Calculated properties

- Cu1 Pt14 Ti1 [P4/mmm]: r2SCAN ε_2^inter(0.5 eV) 151, ε_2^inter(0.75 eV) 97, ε_2^inter(1 eV) 68, ε_2^inter(1.25 eV) 49, ε_2^inter(1.5 eV) 46, ε_2^inter(2 eV) 28
- Au [C2/m], (110) surface, 9.9 Å film: LDA surface energy 1.41 J/m² [experiment: Au (Fm-3m): mean surface energy = 1.39 J/m² (at melting point)]